formula  symmetry  system  theory  result
Pt3Mn2Mg  No. 123  -  DFT-r2SCAN  main component V_zz of the EFG tensor at Mg -0.68 ×10²¹ V/m²; η_Q(Mg) 0.00; absolute value of the nuclear quadrupole coupling constant of magnesium 3.28 MHz; max. NQR freq. (Mg) 0.985 MHz; main component V_zz of the EFG tensor at Mn -2.19 ×10²¹ V/m²; η_Q(Mn) 0.00
InNaFr2Cl6  No. 225  compare: mixture  DFT (LDA)  V_LDA 27.53 A^3/atom; formation energy in the local density approximation -1.840 eV/atom
MnAlGe (manganese aluminum germanide)  No. 62  temp. 600 K  DFT-r2SCAN  a-axis phonon thermal conductivity κ_ph 1.9 W/mK; b-direction phonon thermal conductivity k_ph 2.1 W/mK; κ_ph ∥ c 1.9 W/mK
Pd8LaBaB2  No. 191  -  DFT-r2SCAN  mean Bader effective charge Q_B of Ba 1.24 e; mean Bader effective charge Q_B of La 1.67 e; mean Bader effective charge Q_B of Pd -0.39 e; mean Bader effective charge Q_B of B 0.09 e